Computed values

## Ta3NaO8(011) surface (Ibam)
the study of adsorption in HSE06 (starting from r2SCAN's structures) results
adsorption energy of OH by HSE06: 1.68 eV